Simulation summary

compound & symmetry & method & result \\
\hline
monoclinic PtPdTi$_{2}$ & C2/m, no. 12 & PET-OMAD-S (machine-learned potential) & unit cell volume 240.8 Å³; number of atoms in the cell 16; volume per atom 15.05 Å³ \\
rhombohedral Cu$_{7}$Sr$_{2}$ & R$\bar{3}$m, no. 166 & DFT-r2SCAN & unit cell volume (hexagonal axes) 904.5 Å³; number of atoms in the cell 54; volume per atom 16.75 Å³ \\
trigonal Zn$_{2}$Cu$_{2}$Ca$_{3}$P$_{4}$ & P$\bar{3}$m1, no. 164 & MN15 & unit cell volume 206.7 Å³; number of formula units Z 1; volume per atom 18.79 Å³ \\
monoclinic SnPbAg$_{2}$F$_{8}$ & P2/m, no. 10 & DFT-r2SCAN & unit cell volume (12 atoms) 183.0 Å³ \\
orthorhombic SnZr$_{2}$B$_{2}$ & Cmmm, no. 65 & DFT-r2SCAN & unit cell volume 157.2 Å³; number of atoms in the cell 10; volume per atom 15.72 Å³ \\
tetragonal VTaC$_{2}$ & P4/mmm, no. 123 & DFT-PBE & unit cell volume (Z = 1) 41.05 Å³ \\
tetragonal GaFeMgO$_{4}$ & P4$_{1}$22, no. 91 & r2SCAN+U & unit cell volume (28 atoms) 289.8 Å³ \\
Ga3P2As & Imm2 & GFN1-xTB (tight binding) & unit cell volume (12 atoms) 275.0 Å³; volume per atom 22.92 Å³ \\
tetragonal ordered K$_{0.25}$Rb$_{0.75}$SrAs & I4mm, no. 107 & DFT-HSE06 & unit cell volume 947.8 Å³; number of atoms in the cell 24; volume per atom 39.49 Å³ \\
SnSiO4 & F-43m & DFT-PBE & unit cell volume 547.2 Å³; number of formula units Z 4 \\
hexagonal SnIn$_{2}$C & P6$_{3}$/mmc, no. 194 & DFT (LDA) & unit cell volume (8 atoms) 151.7 Å³ \\
orthorhombic AgHS & Aem2, no. 39 & rVV10 & unit cell volume (Z = 4) 225.6 Å³ \\